| compound | symmetry | functional | result |
|---|---|---|---|
| Al$_3$Ti$_2$ | R$\bar{3}$m | DFT (PBE) | unit cell volume (hexagonal axes) 254.0 Å³; number of formula units Z 3; volume per atom 16.93 Å³ |
| β-MnS | F-43m | rev-vdW-DF2 | cell volume 160.2 Å³; number of atoms in the cell 8 |
| TlCl | Pm-3m | DFT (PBE) | unit cell volume (2 atoms) 59.17 Å³; volume per atom 29.58 Å³ |
| In$_2$Ga$_2$AlN$_5$ | I$\bar{4}$m2 | DFT (PBEsol) | unit cell volume 253.8 Å³; number of formula units Z 2 |
| CsTlBr$_2$ | P$\bar{3}$m1 | DFT (PBE) | cell volume (4 atoms) 177.2 Å³ |
| CaTaRh$_2$ | P4/mmm | DFT (r2SCAN) | unit-cell volume 73.20 Å³; number of formula units Z 1 |
| W3TiS4Se4 | P-6m2 | GFN1-xTB (tight binding) | unit-cell volume (Z = 1) 211.8 Å³; volume per atom 17.65 Å³ |
| CuAl$_3$O$_5$ | P2$_1$/c | DFT (r2SCAN) | conventional cell volume 686.2 Å³; number of atoms in the cell 72 |
| Si5C4Ge | R3m | DFT (PBEsol) | unit-cell volume (hexagonal axes) 359.1 Å³; number of formula units Z 3 |
| Fr$_2$GeF$_6$ | Fm$\bar{3}$m | hybrid DFT (HSE06) | volume of the conventional unit cell (36 atoms) 808.6 Å³ |
| Ga$_6$NP$_4$As | P3m1 | DFT (PBEsol) | unit cell volume (12 atoms) 228.4 Å³; volume per atom 19.03 Å³ |
| Mo$_7$(PO$_4$)$_6$ | P$\bar{1}$ | r2SCAN+U | conventional cell volume (Z = 1) 458.8 Å³ |
| Pt3SiGe | Cmcm | PET-OMat-S (machine-learned potential) | unit cell volume (Z = 4) 318.6 Å³ |
| TlTcO$_3$ | Pm$\bar{3}$m | DFT (r2SCAN) | volume of the unit cell (Z = 1) 61.75 Å³ |
| Heusler Ni2HfAl | Fm-3m | DFT (r2SCAN) | unit cell volume 220.6 Å³; number of formula units Z 4 |
| RbNiPF$_6$ | P3 | PBEsol0 | cell volume 152.8 Å³; number of formula units Z 1; volume per atom 16.97 Å³ |
| TiCrP | P$\bar{6}$2m | DFT (PBEsol) | volume of the conventional unit cell (Z = 3) 111.5 Å³; volume per atom 12.39 Å³ |
| ZrAgZn$_2$ | Fm$\bar{3}$m | DFT (r2SCAN) | unit-cell volume (16 atoms) 265.4 Å³; volume per atom 16.59 Å³ |
| Rb2LiRhF6 | Fm-3m | hybrid DFT (HSE06) | volume of the unit cell 568.6 Å³; number of atoms in the cell 40 |
| NdBrF$_2$ | R$\bar{3}$m | r2SCAN+rVV10 | unit cell volume (hexagonal axes, 24 atoms) 456.0 Å³ |
| W$_6$RhPt | P4/mmm | DFT (r2SCAN) | cell volume (8 atoms) 124.3 Å³; volume per atom 15.54 Å³ |
| cubic Laves phase SmRh$_2$ | - | revPBE | cell volume (Z = 8) 448.3 Å³ |
| PdSn | Pnma | DFT (PBEsol) | unit cell volume 151.8 Å³; number of atoms in the cell 8; volume per atom 18.98 Å³ |
| ScAg$_2$Zn$_6$ | Immm | DFT (r2SCAN) | conventional cell volume (Z = 2) 291.1 Å³; volume per atom 16.17 Å³ |